Calculated properties

crystal  symmetry  system  theory  remark  result
C₁₂H₁₃ClN₂O₃  P2₁, monoclinic  -  r2SCAN+rVV10 shifted to the HSE06 gap  -  refractive index at 589 nm (at 28° from c) 1.53; refractive index at 589 nm (along b) 1.85; refractive index at 589 nm (at 29° from a) 1.92
Cr₄Mo₃V₂  P3̄m1, trigonal  -  HSE06 hybrid DFT  -  density of states within about 0.2 eV of the Fermi level 0.388 states/eV per atom
ordered inverse spinel zinc orthotitanate  -  nitrogen replacing oxygen (NO), site 8d at 0.02 0.26 0.25, in the growth that favours it most  r2SCAN with HSE06 band edges  -  formation energy with Fermi level at valence band top (charge +2) 0.59 eV; formation energy with Fermi level at valence band top (charge +1) 1.23 eV; formation energy with Fermi level at valence band top (charge 0) 2.58 eV; formation energy with Fermi level at valence band top (charge -1) 4.17 eV
CuCaN  P4₂/mmc, tetragonal  -  HSE06 hybrid DFT  -  electronic permittivity 7.17; refractive index 2.68; birefringence 0.257; reflectance below the gap 0.208; electronic polarisability 7.30 Å³ per formula unit
Ca2TaSnO6  R3  -  r2SCAN meta-GGA  -  volume 13.4 Å³/atom
C13H15NO2  P-1  -  r2SCAN+rVV10 shifted to the HSE06 gap  -  refractive index at long wavelengths 1.78; electronic permittivity 3.18; refractive index at 589 nm 1.84; birefringence at long wavelengths 0.324; birefringence at 589 nm 0.388; Abbe number 18
AlCoLa₃S₇ (101̄0)  P6₃, hexagonal  top layer a half layer of Co, then S  r2SCAN meta-GGA  -  mean surface energy 0.67 J/m²; filled surface states above valence top 0.32 eV; mean tensile surface stress averaged over directions -0.2 N/m
IrPdZnAl  P4mm  -  r2SCAN meta-GGA  -  mean Bader basin volume (Ir) 21.1 Å³; mean Bader basin volume (Pd) 18.4 Å³; mean Bader basin volume (Zn) 10.5 Å³; mean Bader basin volume (Al) 4.8 Å³
BeCoFeV  F4̄3m, cubic  -  r2SCAN meta-GGA  -  r2SCAN gap without the coupling 0.22 eV
Bi3Cu2Sb3O14  R-3m  -  r2SCAN meta-GGA  -  nearest neighbours (Cu–O) 1.89 Å; nearest neighbours (Sb–O) 1.95 Å; nearest neighbours (Bi–O) 2.38 Å
Ga₅RhU  P4/mmm, tetragonal  -  mBEEF  -  density of states within about 0.4 eV of the Fermi level 0.886 states/eV per atom
titanium nitride bromide (TiNBr)  R3̄m, rhombohedral  -2% uniaxial strain along [11-20]  r2SCAN+D3(BJ)  -  lattice constant c 28.50 Å; density 4.928 g/cm³; mean distance to the nearest neighbour 2.240 Å; shortest distance from Ti to its first shell of neighbours 1.996 Å; longest distance from Ti to its first shell of neighbours 2.021 Å; mean transverse strain 0.600 %
Mg2CuGaSe4  I-42m  +0.8% uniaxial strain along [110]  r2SCAN meta-GGA  -  energy relative to the unstrained cell 0.316 meV/atom; uniaxial stress, positive in tension 0.520 GPa
BaRhRuO6  P312  -  r2SCAN meta-GGA  -  mean on site force constant (Ba) 68 N/m; mean on site force constant (Rh) 556 N/m; mean on site force constant (Ru) 545 N/m; mean on site force constant (O) 196 N/m
C2AS (Ca₂Al₂SiO₇)  Cc, monoclinic  -  r2SCAN+U ΔSCF, scaled to measurement  in a strongly distorted host  estimated energy of Ce³⁺'s lowest 4f-5d absorption 3.74 eV
titanite-type CaGe2O5  C2/c  Zn substituting for Ge (6-fold site), 1 in 8  HSE06 hybrid DFT  doubtful: it includes the strain energy of another functional's geometry  substitution energy 4.72 eV